Calculated properties

We ran r²SCAN on ZnPt₅As in P4/mmm and found that its number of electrons in occupied 4p states per As atom is 3.5 and its arsenic 4p band centre (filled states only, Fermi level at zero) is -5.43 eV.